Simulation summary

AgIrF7 in Pnma by r²SCAN shifted to the HSE06 gap → calculated onset above band gap 0.01 eV, onset of direct absorption at 10 per μm 1.62 eV, efficiency of an ideal solar cell 0.5 μm thick by direct absorption 30.7 %
CaMg5S6 in C2/m by r2SCAN → highest phonon frequency 406 cm-1, highest longitudinal phonon frequency at gamma 406 cm-1, mean phonon frequency 221 cm-1, Debye temperature of the mean phonon frequency 423 K, widest phonon gap 0 cm-1, zero point energy 41.0 meV/atom
ScMgB4 in Immm by r2SCAN → elastic constant (C11) 517 GPa, elastic constant (C12) 45.3 GPa, elastic constant (C13) 32.9 GPa, elastic constant (C22) 461 GPa, elastic constant (C23) 53.5 GPa, elastic constant (C33) 352 GPa
BaPt3AuGa in P-6m2 by r2SCAN (remark: metallic, and in good metals electrons carry most of the heat) → bulk over shear modulus 3.30, longitudinal sound speed 3.65 km/s, transverse sound speed 1.70 km/s, mean sound speed 1.91 km/s, Debye temperature 210 K, minimum lattice thermal conductivity 0.53 W/(m K)
SrZn2F6 in C2/m by r2SCAN → bulk over shear modulus 2.73, longitudinal sound speed 4.75 km/s, transverse sound speed 2.36 km/s, mean sound speed 2.65 km/s, Debye temperature 322 K, minimum lattice thermal conductivity 0.88 W/(m K)
La3Cu3As4 in I-43d by r2SCAN → electron density of states mass 0.60 m_e, effective density of conduction states at 300 K 1.2e+19 per cm³, distance to the next conduction band 0.00 eV, hole mass 0.88 m_e, hole density of states mass 2.1 m_e, effective density of valence states at 300 K 7.9e+19 per cm³
amorphous Sn52Zn28Al20 oxide by r²SCAN with HSE06's shift (remark: a learned potential made the glass) → refractive index at 633 nm 1.986
Cd3HgS4 in P-43m by r2SCAN → formation energy -0.6 eV per atom